HSE06 + SOC predicts that valence-band holes in SiSeS in P2_1/c has a thermoelectric power at 600 K and a carrier density of 1e+18 cm⁻³ of 799 uV/K, a thermoelectric power at 600 K and a carrier density of 1e+19 cm⁻³ of 600 uV/K, a thermoelectric power at 600 K and a carrier density of 1e+20 cm⁻³ of 402 uV/K and a thermoelectric power at 600 K and a carrier density of 1e+21 cm⁻³ of 203 uV/K.
r2SCAN + SOC predicts that conduction-band electrons in SrCa2BN3 in P4/mmm (remark: The undoped crystal's own electrons and holes change the coefficient by 10 μV/K or more up to 10¹⁸ per cm³ at 600 K and up to 10¹⁹ at 900 K, and the second set's often at heavier doping and lower temperature too. Those values hang on the gap, and on giving electrons and holes the same relaxation time. r2SCAN usually makes a gap too narrow. HSE06 gives these bands a gap of 0.87 eV) has a thermoelectric power at 600 K and a carrier density of 1e+18 cm⁻³ of -319 uV/K, a thermoelectric power at 600 K and a carrier density of 1e+19 cm⁻³ of -270 uV/K and a thermoelectric power at 600 K and a carrier density of 1e+20 cm⁻³ of -107 uV/K.
r2SCAN + SOC predicts that conduction-band electrons in Sr3O(CO4) in I4/mcm has a thermoelectric power at 600 K and a carrier density of 1e+18 cm⁻³ of -785 uV/K, a thermoelectric power at 600 K and a carrier density of 1e+19 cm⁻³ of -587 uV/K, a thermoelectric power at 600 K and a carrier density of 1e+20 cm⁻³ of -388 uV/K and a thermoelectric power at 600 K and a carrier density of 1e+21 cm⁻³ of -186 uV/K.
HSE06 + SOC predicts that conduction-band electrons in Ba2ZnBiSb (barium zinc bismuth antimonide) in Cmc2_1 has a thermoelectric power at 600 K and a carrier density of 1e+18 cm⁻³ of -216 uV/K, a thermoelectric power at 600 K and a carrier density of 1e+19 cm⁻³ of -179 uV/K and a thermoelectric power at 600 K and a carrier density of 1e+20 cm⁻³ of -110 uV/K.
HSE06 + SOC predicts that holes in cubic Ag2O in Pn-3m has a thermoelectric power at 600 K and a carrier density of 1e+18 cm⁻³ of 579 uV/K, a thermoelectric power at 600 K and a carrier density of 1e+19 cm⁻³ of 384 uV/K, a thermoelectric power at 600 K and a carrier density of 1e+20 cm⁻³ of 214 uV/K and a thermoelectric power at 600 K and a carrier density of 1e+21 cm⁻³ of 121 uV/K.
r2SCAN + SOC predicts that conduction-band electrons in Tl3SbS4 in P-1 has a thermoelectric power at 600 K and a carrier density of 1e+18 cm⁻³ of -536 uV/K, a thermoelectric power at 600 K and a carrier density of 1e+19 cm⁻³ of -341 uV/K, a thermoelectric power at 600 K and a carrier density of 1e+20 cm⁻³ of -165 uV/K and a thermoelectric power at 600 K and a carrier density of 1e+21 cm⁻³ of -61 uV/K.
r2SCAN + SOC predicts that valence-band holes in PdGa intermetallic in P2_13 (remark: The undoped crystal's own electrons and holes change the coefficient by 10 μV/K or more up to 10²¹ per cm³ at 300 K, up to 10²¹ at 600 K and up to 10²¹ at 900 K, and the second set's often at heavier doping and lower temperature too. Those values hang on the overlap, and on giving electrons and holes the same relaxation time. HSE06 gives these bands no gap) has a thermoelectric power at 600 K and a carrier density of 1e+18 cm⁻³ of 16 uV/K, a thermoelectric power at 600 K and a carrier density of 1e+19 cm⁻³ of 16 uV/K, a thermoelectric power at 600 K and a carrier density of 1e+20 cm⁻³ of 16 uV/K and a thermoelectric power at 600 K and a carrier density of 1e+21 cm⁻³ of 17 uV/K.
r2SCAN + SOC predicts that conduction-band electrons in Bi4GeTe7 in P-3m1 (remark: The undoped crystal's own electrons and holes change the coefficient by 10 μV/K or more up to 10¹⁹ per cm³ at 300 K, up to 10¹⁹ at 600 K and up to 10²⁰ at 900 K, and the second set's often at heavier doping and lower temperature too. Those values, of which some even have their sign reversed, hang on the gap, and on giving electrons and holes the same relaxation time. r2SCAN can close a real gap. HSE06 gives these bands a gap of 0.01 eV) has a thermoelectric power at 600 K and a carrier density of 1e+19 cm⁻³ of -41 uV/K and a thermoelectric power at 600 K and a carrier density of 1e+20 cm⁻³ of -101 uV/K.
r2SCAN + SOC predicts that conduction-band electrons in Be5Te3Se2 in I-4m2 has a thermoelectric power at 600 K and a carrier density of 1e+18 cm⁻³ of -544 uV/K, a thermoelectric power at 600 K and a carrier density of 1e+19 cm⁻³ of -348 uV/K, a thermoelectric power at 600 K and a carrier density of 1e+20 cm⁻³ of -172 uV/K and a thermoelectric power at 600 K and a carrier density of 1e+21 cm⁻³ of -59 uV/K.
r2SCAN + SOC predicts that valence-band holes in antiperovskite Sm3AlC (remark: The undoped crystal's own electrons and holes change the coefficient by 10 μV/K or more up to 10²⁰ per cm³ at 300 K, up to 10²¹ at 600 K and up to 10²¹ at 900 K, and the second set's often at heavier doping and lower temperature too. Those values hang on the overlap, and on giving electrons and holes the same relaxation time. r2SCAN can close a real gap) has a thermoelectric power at 600 K and a carrier density of 1e+18 cm⁻³ of 16 uV/K, a thermoelectric power at 600 K and a carrier density of 1e+19 cm⁻³ of 17 uV/K, a thermoelectric power at 600 K and a carrier density of 1e+20 cm⁻³ of 27 uV/K and a thermoelectric power at 600 K and a carrier density of 1e+21 cm⁻³ of 82 uV/K.
HSE06 + SOC gives valence-band holes in Cu2GaAlTe4 (copper gallium aluminum telluride) in I-42m a thermoelectric power at 600 K and a carrier density of 1e+18 cm⁻³ of 535 uV/K, a thermoelectric power at 600 K and a carrier density of 1e+19 cm⁻³ of 340 uV/K, a thermoelectric power at 600 K and a carrier density of 1e+20 cm⁻³ of 164 uV/K and a thermoelectric power at 600 K and a carrier density of 1e+21 cm⁻³ of 62 uV/K.
HSE06 + SOC predicts that conduction-band electrons in Mg2CdO3 (magnesium cadmium oxide) in P-3m1 has a thermoelectric power at 600 K and a carrier density of 1e+18 cm⁻³ of -441 uV/K, a thermoelectric power at 600 K and a carrier density of 1e+19 cm⁻³ of -248 uV/K and a thermoelectric power at 600 K and a carrier density of 1e+20 cm⁻³ of -90 uV/K.
r2SCAN + SOC gives valence-band holes in Cd2Sn2Sb3P in C2 (remark: The undoped crystal's own electrons and holes change the coefficient by 10 μV/K or more up to 10¹⁸ per cm³ at 300 K, up to 10¹⁹ at 600 K and up to 10²⁰ at 900 K, and the second set's often at heavier doping and lower temperature too. Those values, of which some even have their sign reversed, hang on the gap, and on giving electrons and holes the same relaxation time. r2SCAN usually makes a gap too narrow. HSE06 gives these bands a gap of 0.26 eV) a thermoelectric power at 600 K and a carrier density of 1e+21 cm⁻³ of 62 uV/K.
r2SCAN + SOC predicts that conduction-band electrons in Ag5InF8 (silver indium fluoride) in C2/m (remark: The undoped crystal's own electrons and holes change the coefficient by 10 μV/K or more up to 10¹⁸ per cm³ at 900 K, and the second set's often at heavier doping and lower temperature too. Those values hang on the gap, and on giving electrons and holes the same relaxation time. r2SCAN usually makes a gap too narrow. HSE06 gives these bands a gap of 2.23 eV) has a thermoelectric power at 600 K and a carrier density of 1e+18 cm⁻³ of -491 uV/K, a thermoelectric power at 600 K and a carrier density of 1e+19 cm⁻³ of -297 uV/K and a thermoelectric power at 600 K and a carrier density of 1e+20 cm⁻³ of -122 uV/K.
r2SCAN + SOC predicts that holes in Sr2OI2 in Ibam has a thermoelectric power at 600 K and a carrier density of 1e+18 cm⁻³ of 682 uV/K, a thermoelectric power at 600 K and a carrier density of 1e+19 cm⁻³ of 485 uV/K, a thermoelectric power at 600 K and a carrier density of 1e+20 cm⁻³ of 295 uV/K and a thermoelectric power at 600 K and a carrier density of 1e+21 cm⁻³ of 130 uV/K.
r2SCAN + SOC predicts that valence-band holes in AsTe in P-3m1 (remark: The undoped crystal's own electrons and holes change the coefficient by 10 μV/K or more up to 10¹⁹ per cm³ at 300 K, up to 10²⁰ at 600 K and up to 10²⁰ at 900 K, and the second set's often at heavier doping and lower temperature too. Those values, of which some even have their sign reversed, hang on the overlap, and on giving electrons and holes the same relaxation time. r2SCAN can close a real gap) has a thermoelectric power at 600 K and a carrier density of 1e+20 cm⁻³ of 57 uV/K.